Computed values

| Formula | Space group | System | Theory | Remark | Result | expt. |
|---|---|---|---|---|---|---|
| cubic Fe2VSn | No. 225 | - | DFT-r2SCAN | - | states at the Fermi level 0.48 per eV per atom | - |
| rhombohedral Nb2Mn3Pt | No. 166 | Zn_Pt, substitution level 1/4 | r2SCAN+SOC | doubtful: it includes the strain energy of another functional's geometry | substitution energy 1.00 eV | - |
| monoclinic LiAg2Bi3Se6 | No. 12 | - | r2SCAN+rVV10 | - | field gradient Vzz (Li) -0.021 ×10²¹ V/m²; field gradient's asymmetry (Li) 0.80; quadrupole coupling size (Li) 0.020 MHz; highest NQR line (Li) 0.011 MHz; field gradient Vzz (Ag) 1.35 ×10²¹ V/m²; field gradient's asymmetry (Ag) 0.34 | - |
| trigonal ordered CdS0.25Te0.75 | No. 156 | - | Hartree-Fock | - | volume 35.6 Å³/atom | - |
| calcium metagermanate perovskite | No. 62 | - | optB86b-vdW | - | energy of formation -2.45 eV/atom | CaGeO3 (triclinic, P-1): formation enthalpy -1285.3 kJ/mol, or -2.6642 eV/atom (298 K) |
| RbLaO2 (0001) (R-3m) with a ScAlN2 (110) (Pmc21) [wurtzite (10-10)] overlayer | - | - | r2SCAN+rVV10 with HSE06 band edges | - | valence offset (film less substrate) -2.16 eV; conduction offset (film less substrate) -2.70 eV | - |
| orthorhombic YZrSi2 | No. 38 | - | DFT-r2SCAN | - | resistivity times mean free path along worst axis 39.0 ×10⁻¹⁶ Ω m² | - |
| BiMgCoO5 | P21/c | - | r2SCAN+U | - | energy above hull 121 meV/atom; density 5.84 g/cm³; formation energy with spin-orbit coupling -1.436 eV/atom | - |
| monoclinic K2TiO2Se | No. 15 | - | DFT-HSE06 | - | calculated least direct gap 3.46 eV; calculated band gap with spin-orbit coupling 3.29 eV | - |
| tetragonal ordered Mg0.5Zn0.5Pd | No. 123 | - | DFT-r2SCAN | - | mean Bader charge (Mg) 1.60 e; mean Bader charge (Pd) -0.93 e; mean Bader charge (Zn) 0.26 e | - |
| orthorhombic ordered HgS0.2Te0.8 | No. 44 | - | PET-OMat-S+D3(BJ) (machine-learned potential) | - | energy of formation -0.10 eV/atom | - |
| tetragonal Ba4Sn3MoO12 | No. 139 | - | r2SCAN+U | - | energy above hull 12 meV/atom; density 7.07 g/cm³; formation energy with spin-orbit coupling -2.558 eV/atom | - |